Calculated properties

Q: What does r2SCAN+U give for IrMnAc2O8 [P-1]?
A: The energy of formation is -2.34 eV per atom.